Computed values

According to r²SCAN+rVV10, SnHPO4 (space group P2_1/c) has a vibrational entropy (50 K) of 14.0 J/(mol K), a vibrational entropy (100 K) of 40.6 J/(mol K), a vibrational entropy (200 K) of 88.2 J/(mol K), a vibrational entropy (298 K) of 126.7 J/(mol K), a vibrational entropy (600 K) of 214.2 J/(mol K) and a vibrational entropy (1000 K) of 291.2 J/(mol K).

According to r2SCAN, Sr2NH (space group R-3m) has a vibrational entropy (50 K) of 9.6 J/(mol K), a vibrational entropy (100 K) of 32.0 J/(mol K), a vibrational entropy (200 K) of 70.8 J/(mol K), a vibrational entropy (298 K) of 100.8 J/(mol K), a vibrational entropy (600 K) of 162.4 J/(mol K) and a vibrational entropy (1000 K) of 211.6 J/(mol K).

At the r²SCAN+U level, CaMnF6 (space group R-3) shows a vibrational entropy (50 K) of 20.8 J/(mol K), a vibrational entropy (100 K) of 58.4 J/(mol K), a vibrational entropy (200 K) of 131.2 J/(mol K), a vibrational entropy (298 K) of 190.4 J/(mol K), a vibrational entropy (600 K) of 313.6 J/(mol K) and a vibrational entropy (1000 K) of 412.0 J/(mol K).

At the r2SCAN level, WTi (space group Amm2) shows a vibrational entropy (50 K) of 4.8 J/(mol K), a vibrational entropy (100 K) of 19.2 J/(mol K), a vibrational entropy (200 K) of 45.4 J/(mol K), a vibrational entropy (298 K) of 63.4 J/(mol K), a vibrational entropy (600 K) of 97.2 J/(mol K) and a vibrational entropy (1000 K) of 122.4 J/(mol K).

At the r²SCAN+rVV10 level, AsSBr (space group P21/c) shows a vibrational entropy (50 K) of 19.5 J/(mol K), a vibrational entropy (100 K) of 45.9 J/(mol K), a vibrational entropy (200 K) of 85.5 J/(mol K), a vibrational entropy (298 K) of 112.2 J/(mol K), a vibrational entropy (600 K) of 162.6 J/(mol K) and a vibrational entropy (1000 K) of 200.1 J/(mol K).

At the r²SCAN+rVV10 level, InYSeS (space group R3m) shows a vibrational entropy (50 K) of 31.6 J/(mol K), a vibrational entropy (100 K) of 72.0 J/(mol K), a vibrational entropy (200 K) of 129.6 J/(mol K), a vibrational entropy (298 K) of 166.8 J/(mol K), a vibrational entropy (600 K) of 234.8 J/(mol K) and a vibrational entropy (1000 K) of 285.6 J/(mol K).

According to r2SCAN, BiRhSe (space group P213) has a vibrational entropy (50 K) of 10.8 J/(mol K), a vibrational entropy (100 K) of 36.6 J/(mol K), a vibrational entropy (200 K) of 78.3 J/(mol K), a vibrational entropy (298 K) of 106.2 J/(mol K), a vibrational entropy (600 K) of 157.2 J/(mol K) and a vibrational entropy (1000 K) of 195.0 J/(mol K).

According to r2SCAN, Ir4La9RbO24 (space group I4/m) has a vibrational entropy (50 K) of 95 J/(mol K), a vibrational entropy (100 K) of 289 J/(mol K), a vibrational entropy (200 K) of 650 J/(mol K), a vibrational entropy (298 K) of 935 J/(mol K), a vibrational entropy (600 K) of 1528 J/(mol K) and a vibrational entropy (1000 K) of 1995 J/(mol K).

According to r²SCAN+U, FeZn2SbO6 (space group R3) has a vibrational entropy (50 K) of 10 J/(mol K), a vibrational entropy (100 K) of 44 J/(mol K), a vibrational entropy (200 K) of 124 J/(mol K), a vibrational entropy (298 K) of 193 J/(mol K), a vibrational entropy (600 K) of 343 J/(mol K) and a vibrational entropy (1000 K) of 465 J/(mol K).

According to r²SCAN+U, NiBaF4 (space group Cmc2_1) has a vibrational entropy (50 K) of 16.8 J/(mol K), a vibrational entropy (100 K) of 51.6 J/(mol K), a vibrational entropy (200 K) of 117.6 J/(mol K), a vibrational entropy (298 K) of 167.4 J/(mol K), a vibrational entropy (600 K) of 265.2 J/(mol K) and a vibrational entropy (1000 K) of 340.2 J/(mol K).

According to r2SCAN, BiAlRuO6 (space group P42nm) has a vibrational entropy (50 K) of 7.2 J/(mol K), a vibrational entropy (100 K) of 30.6 J/(mol K), a vibrational entropy (200 K) of 91.8 J/(mol K), a vibrational entropy (298 K) of 149.4 J/(mol K), a vibrational entropy (600 K) of 281.7 J/(mol K) and a vibrational entropy (1000 K) of 390.6 J/(mol K).

According to r2SCAN, Sr5Ir3O12 (space group P-62m) has a vibrational entropy (50 K) of 30 J/(mol K), a vibrational entropy (100 K) of 112 J/(mol K), a vibrational entropy (200 K) of 284 J/(mol K), a vibrational entropy (298 K) of 428 J/(mol K), a vibrational entropy (600 K) of 736 J/(mol K) and a vibrational entropy (1000 K) of 982 J/(mol K).